{"formula": "Al2 K1 Pt2", "sg": "I4/mmm", "xc": "r2SCAN+rVV10", "density [g/cm³]": 8.23, "energy above competing phases [meV/atom]": 228, "cohesive energy [eV/atom]": 4.78, "states at Fermi level [per eV per atom]": 0.39}
{"formula": "RbAu2PS4", "sg": "I222", "xc": "r2SCAN+rVV10", "density [g/cm³]": 5.27, "energy above competing phases [meV/atom]": 43, "cohesive energy [eV/atom]": 3.55}
{"formula": "Cd1 S3 Sn1", "sg": "R3̄", "xc": "r2SCAN+rVV10", "density [g/cm³]": 4.93, "energy above competing phases [meV/atom]": 39, "cohesive energy [eV/atom]": 3.39}
{"formula": "Ba3Sr2Ge3", "sg": "Cmcm", "xc": "r2SCAN", "density [g/cm³]": 4.51, "energy above competing phases [meV/atom]": 132, "cohesive energy [eV/atom]": 3.21, "states at Fermi level [per eV per atom]": 0.20}
{"formula": "Eu1 Li1 N1", "sg": "P4₂/mmc", "xc": "r2SCAN", "density [g/cm³]": 5.82, "energy above competing phases [meV/atom]": 21, "cohesive energy [eV/atom]": 3.62, "states at Fermi level [per eV per atom]": 0.25}
{"formula": "Cs2AgBiCl6 double perovskite", "sg": "Fm-3m", "xc": "r2SCAN", "density [g/cm³]": 4.17, "energy above competing phases [meV/atom]": -18, "cohesive energy [eV/atom]": 3.02}
{"formula": "Ce2 Ir1 Os3", "sg": "P6₃/mmc", "xc": "PBE", "density [g/cm³]": 15.60, "energy above competing phases [meV/atom]": 22, "cohesive energy [eV/atom]": 7.24, "states at Fermi level [per eV per atom]": 1.28}
{"formula": "B1 Fe1 Pd3", "sg": "Pm3̄m", "xc": "r2SCAN", "density [g/cm³]": 9.18, "energy above competing phases [meV/atom]": 268, "cohesive energy [eV/atom]": 4.60, "states at Fermi level [per eV per atom]": 0.81}
{"formula": "Bi1 F6 Na1", "sg": "R3̄", "xc": "r2SCAN", "density [g/cm³]": 4.59, "energy above competing phases [meV/atom]": -79, "cohesive energy [eV/atom]": 3.42}
{"formula": "Bi1 Tb1 Te3", "sg": "Fddd", "xc": "r2SCAN+rVV10", "density [g/cm³]": 6.90, "energy above competing phases [meV/atom]": 43}
{"formula": "O5 Sc2 Tc1", "sg": "C2/m", "xc": "r2SCAN", "density [g/cm³]": 4.83, "cohesive energy [eV/atom]": 6.56}
{"formula": "Cl2 F2 Th1", "sg": "I4₁/amd", "xc": "r2SCAN", "density [g/cm³]": 5.15, "energy above competing phases [meV/atom]": 11, "cohesive energy [eV/atom]": 5.53}
{"formula": "Bi1 Hf2", "sg": "C2/m", "xc": "r2SCAN+rVV10", "density [g/cm³]": 13.08, "energy above competing phases [meV/atom]": 67, "cohesive energy [eV/atom]": 5.48, "states at Fermi level [per eV per atom]": 0.68}
{"formula": "B3 O6 Sb1", "sg": "C2", "xc": "PBE", "density [g/cm³]": 3.49, "energy above competing phases [meV/atom]": -35, "cohesive energy [eV/atom]": 6.15}
{"formula": "inverse perovskite Ti₃InC", "xc": "r2SCAN", "density [g/cm³]": 5.93, "cohesive energy [eV/atom]": 5.46, "states at Fermi level [per eV per atom]": 0.63}
{"formula": "Bi1 Gd1 Rh1", "sg": "Pnma", "xc": "r2SCAN", "density [g/cm³]": 11.39, "energy above competing phases [meV/atom]": 20, "cohesive energy [eV/atom]": 4.70, "states at Fermi level [per eV per atom]": 0.55}